Computed values

- orthorhombic cesium calcium iodide (space group Pnma, #62): PBEsol, at the ground state's structure estimated depth of Ce³⁺'s 5d level below the conduction band 1.86 eV